Computed values

[DFT-r2SCAN] Ba2Fe2O5 (space group Cmcm): formation energy = -2.27 eV per atom
[r2SCAN with HSE06 band edges] marcasite FeS2 (space group Pnnm), Cl on S's site, in the growth that favours it most: formation energy with Fermi level in mid gap = 1.99 eV
[DFT-r2SCAN] Cu5NiMn2 (space group P4/mmm): bulk modulus = 144 GPa
[strained cells' levels (r2SCAN, without spin-orbit coupling)] copper vanadium telluride (space group P-43m), temperature: 600, bands: hse06, carriers: holes, doping: 19: holes' deformation potential = 0.9 eV
[r2SCAN+rVV10] CoF2(100) on Ge(110): work of separation = 1.03 J/m², shortest distance across = 1.87 Å, interface dipole = 0.185 eV
[DFT-r2SCAN] Mg2TiFeRh4 (space group P4/mmm): plasma frequency = 3.43 eV, rms Fermi velocity = 5.65 ×10⁵ m/s, resistivity times mean free path = 25.0 ×10⁻¹⁶ Ω m², lowest plasma frequency = 3.23 eV, highest plasma frequency = 3.53 eV, resistivity times mean free path along best axis = 23.4 ×10⁻¹⁶ Ω m²
[r2SCAN+rVV10 with HSE06 band edges] chalcopyrite copper aluminium ditelluride, Mg(Al), under the most favorable growth conditions for the defect: formation energy with Fermi level at valence band top (charge 0) = 0.82 eV, formation energy with Fermi level at valence band top (charge -1) = 0.88 eV
[optPBE-vdW] CaC2N2Se2 (space group C2/c): volume = 19.3 Å³ per atom
[DFT-r2SCAN] ZnCu2O4 (space group Fd-3m): vibrational free energy (50 K) = 68 meV/atom, vibrational free energy (100 K) = 67 meV/atom, vibrational free energy (200 K) = 60 meV/atom, vibrational free energy (298 K) = 45 meV/atom, vibrational free energy (600 K) = -34 meV/atom, vibrational free energy (1000 K) = -195 meV/atom
[DFT-HSE06] orthorhombic perovskite yttrium orthoscandate: theoretical band gap = 6.33 eV; vs measured: YScO3 (amorphous): band gap 6.0 eV (film)
[DFT-r2SCAN] Sc5HfGa6 (space group Immm): resistivity times mean free path along worst axis = 25.2 ×10⁻¹⁶ Ω m²
[r2SCAN+rVV10 with HSE06 band edges] Si(100) on top of Sr2TiO4(001): valence offset (film less substrate) = 3.24 eV, conduction offset (film less substrate) = 0.825 eV
[SevenNet-0 (machine-learned potential)] Os4YLa (space group F-43m): lowest optical phonon at the zone centre (negative if imaginary) = 28.66 cm⁻¹
[DFT-r2SCAN] Zn2AuSr5 (space group I4/mcm): electrons per atom (filled shells, Au 5d) = 9.9, band centre from the Fermi level (filled shells, Au 5d) = -4.45 eV, electrons per atom (filled shells, Zn 3d) = 10, band centre from the Fermi level (filled shells, Zn 3d) = -7.31 eV
[r2SCAN+U] Pu2KBr6 (space group P-31m): magnetisation = 0.36 T
[r2SCAN+rVV10] non-crystalline 56.5ZrO2–30.5HfO2–13La2O3 (mol%) (remark: a learned potential made the glass): Cahill-Pohl minimum thermal conductivity at 300 K = 0.91 W/(m K), Cahill-Pohl minimum thermal conductivity at high temperature = 1.0 W/(m K), longitudinal speed of sound = 5.03 km/s, transverse speed of sound = 2.61 km/s